Computed values

r2SCAN predicts that Sr$_2$MgAg$_4$Ge$_3$ [P-4m2, no. 115] has an ε$_1$ at 633 nm of -6.4 and an imaginary relative permittivity (2nk) at 633 nm of 12.
SevenNet-0 (machine-learned potential) predicts that CuC$_2$N$_3$ [Pnma, no. 62] (under biaxial strain of +2% in the (001) plane, other dimensions fixed) (remark: doubtful: it relaxed to a cell whose proportions differ from the given one's by over 8%) has a mean in-plane normal stress in the tension-positive convention of 0.724 GPa.
r2SCAN predicts that PrFeSi [P4/nmm, no. 129] has a site-averaged Fe spin moment m$_s$ in atom-centred spheres of 2.45 Bohr magnetons.
PBEsol gives Cu$_2$ZnSnS$_2$Te$_2$ [Fmm2, no. 42] (P = 8 GPa) a frequency of the lowest Γ-point optical mode (negative values denote imaginary frequencies) of 22.40 1/cm.
r²SCAN+rVV10 with HSE06 band edges gives a silver vacancy defect (Vac$_\text{Ag}$) in Ag$_2$CdSnSeS$_3$ [Cm, no. 8] (at the defect's most favorable μ limit) an E$_f$(q = +1, E$_F$ = E$_{VBM}$) of 1.21 eV, an E$_f$(q = 0, E$_F$ = E$_{VBM}$) of 1.04 eV and an E$_f$(q = -1, E$_F$ = E$_{VBM}$) of 1.10 eV.
r²SCAN+rVV10 shifted to the HSE06 gap predicts that C$_{12}$H$_8$BrFO [Cc, no. 9] has a photon energy hν at the 1 per micron onset of direct absorption of 4.36 eV, a theoretical absorption onset relative to the band gap of 0.07 eV, a photon energy hν at the 10 per micron onset of direct absorption of 4.54 eV, a direct-transition absorption coefficient α(589 nm) of 0.00 per μm and an ideal PCE at 0.5 μm absorber thickness (direct transitions only) of 0.0 %.
r2SCAN gives NH4Sb4F13 [I-4] a nearest-neighbour N–H distance of 1.02 angstrom, a nearest-neighbour H–F distance of 1.95 angstrom and a nearest-neighbour Sb–F distance of 1.96 angstrom.
r2SCAN gives MgSn$_2$F$_6$ [P2$_1$/c, no. 14] a Fröhlich polaron constant α of conduction electrons of 5.13, an electron polaron binding energy of 214 meV, a hole Fröhlich parameter α$_h$ of 8.84 and an average LO phonon energy of 38 meV.
r2SCAN gives La3Cu4Ge4 [Immm] an E$_f$ of -0.68 eV/atom.
r2SCAN predicts that Zr$_4$NiCu [I422, no. 97] has a frequency of the lowest Γ-point optical mode (negative values denote imaginary frequencies) of 108.8 1/cm.
r2SCAN gives LiPdH [P4/mmm, no. 123] a single-crystal elastic constant C11 of 261 GPa, a single-crystal elastic constant C12 of 66.6 GPa, a single-crystal elastic constant C13 of 35.7 GPa, a single-crystal elastic constant C33 of 98.9 GPa, a single-crystal elastic constant C44 of 28.3 GPa and a single-crystal elastic constant C66 of 23.1 GPa.
r2SCAN gives Yb$_2$Cu$_2$In [P4/mbm, no. 127] an abs. cross section per particle volume (small sphere in water, 400–700 nm) of 25 μm²/μm³ and an abs. cross section per particle volume (small sphere in water, 700–1350 nm) of 4.6 μm²/μm³.
r2SCAN gives Pu4SeS3 [Pm-3m] (+1.6% biaxial strain in the (001) plane) a N(E) within ~0.2 eV of E$_F$ of 1.794 states/eV per atom, an electron spin polarization in an energy window around E$_F$ of 85.42 %, a highest spin moment of any atom of 5.483 Bohr magnetons, an E$_{strained}$ − E$_{unstrained}$ of -45.03 meV per atom and a mean in-plane normal stress in the tension-positive convention of 2.356 GPa.
GW (G0W0 from PBE) gives TiSi3O8 [P2/m] a theoretical energy gap of 3.32 eV.
r²SCAN shifted to the HSE06 gap predicts that Bi$_2$ZnPtO$_6$ [P2$_1$/c, no. 14] has an index of refraction at 589 nm for light polarized perpendicular to the ab-plane of 2.68, an index of refraction for b-polarized light (589 nm) of 2.69 and an a-axis refractive index at 589 nm of 2.89.
r2SCAN predicts that Sc$_4$GeC$_2$S [P-6m2, no. 187] has a germanium electric field gradient (V$_{zz}$) of -27.9 ×10²¹ V/m², a Ge-site field-gradient asymmetry parameter of 0.00, a Ge quadrupolar coupling magnitude of 132 MHz, a highest pure quadrupole resonance frequency of germanium of 22.1 MHz, a carbon electric field gradient (V$_{zz}$) of 0.37 ×10²¹ V/m² and a C-site field-gradient asymmetry parameter of 0.00.
r2SCAN predicts that Rb$_3$CaV$_2$O$_8$ [C2/m, no. 12] has a magnetic moment per atom of 0.00 μ_B/atom.
r2SCAN predicts that La2IrAgC [P4/mmm] has a carbon electric field gradient (V$_{zz}$) of -3.90 ×10²¹ V/m² and a C-site field-gradient asymmetry parameter of 0.00.
r2SCAN predicts that alpha-Zr(SO$_4$)$_2$ has a bulk modulus B of 83 GPa.
r2SCAN predicts that LaAgIn$_6$ [P4/mmm, no. 123] has a resistivity–mean free path product along the worst axis of 36.6 ×10⁻¹⁶ Ω m².
r2SCAN predicts that SrPt$_2$Sn$_2$ [P4/nmm, no. 129] has a density of states at the Fermi energy including spin-orbit interaction of 0.43 per eV per atom.
r²SCAN+rVV10 predicts that C$_{10}$H$_{26}$O$_6$P$_2$Sn [P-1, no. 2] has a single-crystal elastic constant C44 of 5.5 GPa, a single-crystal elastic constant C55 of 3.5 GPa, a single-crystal elastic constant C66 of 12.5 GPa, a single-crystal elastic constant C14 of 0.6 GPa, a single-crystal elastic constant C15 of -0.2 GPa and a single-crystal elastic constant C16 of 4.4 GPa.
r2SCAN predicts that YNiB$_2$ [Amm2, no. 38] has a bulk modulus B of 135 GPa.
HSE06 gives a strontium–calcium defect pair (Sr$_\text{Zr}$–Ca$_\text{Zr}$) in monoclinic ZrO$_2$ [P2$_1$/c, no. 14] a magnetic moment (q = -4) of 0 Bohr magnetons.